{"formula": "Ge₃Ir₂Te₃", "sg": "R3̄", "xc": "r2SCAN+D4", "mass per unit volume [g cm⁻³]": 9.03}
{"formula": "hcp scandium", "sg": "P6₃/mmc", "xc": "PBEsol", "mass per unit volume [g cm⁻³]": 3.157, "mean distance to the closest neighbouring atom [Å]": 3.168, "unit cell dimension a [Å]": 3.279, "cell parameter along the c axis [Å]": 5.080, "mean bond length between the Sc site and its 12 nearest neighbours [Å]": 3.223, "lab value": "density = 2.99 g/cm³ (hexagonal, 298 K), a = 3.31 Å (hexagonal)"}